Formula  Space group  System  Theory  Remark  Result
MnCo$_4$Ni$_4$  I4/mmm  -  HSE06  -  electronic DOS in a window of about ±0.2 eV centered on the Fermi energy 0.200 states/eV per atom; DOS spin polarization near E$_F$ 11.23 %; largest on-site spin moment 4.045 Bohr magnetons
CeCoGeH  P4/nmm  biaxial ε$_∥$ = -2.4%, (110) plane  PBEsol  doubtful: the average over energy may be far from the value at the Fermi level itself, and can even change the other way  electronic DOS in a window of about ±0.2 eV centered on the Fermi energy 1.173 states/eV per atom
fluorite-type PtSn$_2$  -  biaxial ε$_∥$ = +0.75%, (111) plane  r2SCAN  -  electronic DOS in a window of about ±0.2 eV centered on the Fermi energy 0.319 states/eV per atom; mean Fermi speed 9.263 10⁵ m/s; energy difference ΔE with respect to the unstrained lattice 0.998 meV/atom; mean biaxial stress (tension positive) 0.982 GPa
Sn$_2$SiGe$_5$C$_2$  Cm  biaxial ε$_∥$ = +2%, (001) plane  vdW-DF2  -  electronic DOS in a window of about ±0.2 eV centered on the Fermi energy 0.076 states/eV per atom
Ca2RhAgGa  Imm2  -  r2SCAN+SOC  -  electronic DOS in a window of about ±0.2 eV centered on the Fermi energy 0.448 states/eV per atom
Ti$_3$Ta$_2$Zn  Cmmm  -  SG4  doubtful: the cells may differ in a second way, such as a distortion that only some of them made, so their differences needn't come from the stated change  electronic DOS in a window of about ±0.2 eV centered on the Fermi energy 1.223 states/eV per atom
NbPtSi  Imma  -  optB88-vdW  -  electronic DOS in a window of about ±0.2 eV centered on the Fermi energy 0.455 states/eV per atom
Zr$_2$SSe$_2$Te  P3m1  -  r2SCAN  -  electronic DOS in a window of about ±0.2 eV centered on the Fermi energy 0.140 states/eV per atom
AgCu$_4$  I4/mmm  -  r2SCAN+D4  -  electronic DOS in a window of about ±0.2 eV centered on the Fermi energy 0.283 states/eV per atom
Nb$_2$TiTa$_2$C$_5$  R3m  at a pressure of 8 GPa  r2SCAN  -  electronic DOS in a window of about ±0.2 eV centered on the Fermi energy 0.289 states/eV per atom
Pt$_4$NiAu  P4/mmm  (101)-oriented surface, t$_{film}$ = 10.7 Å  WC  -  electronic DOS in a window of about ±0.2 eV centered on the Fermi energy 1.389 states/eV per atom; DOS spin polarization near E$_F$ -33.46 %; largest on-site spin moment 0.953 Bohr magnetons
MgYCu$_2$  Fm$\bar{3}$m  -  HSE06  -  electronic DOS in a window of about ±0.2 eV centered on the Fermi energy 0.719 states/eV per atom; mean Fermi speed 5.406 10⁵ m/s; arithmetic mean of the Voigt and Reuss shear moduli 15.54 GPa; Hill Young's modulus E$_H$ 43.29 GPa; elastic stiffness c11 95.07 GPa; elastic stiffness c12 53.89 GPa
Sn$_2$Cd$_3$STe$_4$  C2/m  keeping the Sn$_2$Ge$_3$STe$_4$ lattice  vdW-DF-C09  -  electronic DOS in a window of about ±0.2 eV centered on the Fermi energy 0.197 states/eV per atom
Mg3Y3RhSi2  P-62m  -  optB88-vdW  -  electronic DOS in a window of about ±0.2 eV centered on the Fermi energy 0.516 states/eV per atom
CoIr$_3$  Pm$\bar{3}$m  -  PBEsol  -  electronic DOS in a window of about ±0.2 eV centered on the Fermi energy 1.407 states/eV per atom; mean Fermi speed 4.040 10⁵ m/s
VCrMnGe  F$\bar{4}$3m  (110)-oriented surface, t$_{film}$ = 8.1 Å  PBEsol  doubtful  electronic DOS in a window of about ±0.2 eV centered on the Fermi energy 0.772 states/eV per atom; DOS spin polarization near E$_F$ -15.22 %; largest on-site spin moment 2.233 Bohr magnetons
Ta2MoZn  P4/mmm  -  HSEsol  -  electronic DOS in a window of about ±0.2 eV centered on the Fermi energy 0.246 states/eV per atom
As$_4$Te$_3$  R$\bar{3}$m  -  HSE06+D3(BJ)  -  electronic DOS in a window of about ±0.2 eV centered on the Fermi energy 0.064 states/eV per atom
LiAg2Ge  Fm-3m  -  PBEsol  -  electronic DOS in a window of about ±0.2 eV centered on the Fermi energy 0.242 states/eV per atom; mean Fermi speed 10.42 10⁵ m/s; arithmetic mean of the Voigt and Reuss shear moduli 27.10 GPa; Hill Young's modulus E$_H$ 73.10 GPa; elastic stiffness c11 91.93 GPa; elastic stiffness c12 74.76 GPa
Sc$_2$InSe  R3m  -  PBEsol  -  electronic DOS in a window of about ±0.2 eV centered on the Fermi energy 0.634 states/eV per atom; mean Fermi speed 3.494 10⁵ m/s
V4ZnAlC2  P-6m2  +1% uniaxial strain along [1-100]  OFR2  -  electronic DOS in a window of about ±0.2 eV centered on the Fermi energy 0.597 states/eV per atom
Cu$_2$IrMg  P4/mmm  -  MS-B86bl  -  electronic DOS in a window of about ±0.2 eV centered on the Fermi energy 0.532 states/eV per atom; mean Fermi speed 5.129 10⁵ m/s
PtCu$_2$  C2/m  at a pressure of 16 GPa  WC  -  electronic DOS in a window of about ±0.2 eV centered on the Fermi energy 0.411 states/eV per atom
Hf$_3$Pd$_2$Al$_3$  P$\bar{6}$2m  uniaxial [1$\bar{1}$00] strain of -3%  HSE06  -  electronic DOS in a window of about ±0.2 eV centered on the Fermi energy 0.416 states/eV per atom; energy difference ΔE with respect to the unstrained lattice 5.905 meV/atom; stress along the uniaxial loading direction (positive for tension) -3.462 GPa